We ran MACE-MPA-0 (machine-learned potential) on Rh₄Ni (Immm, no. 71) and found that its volume of the conventional unit cell (10 atoms) is 136.5 Å³ and its volume per atom is 13.65 Å³.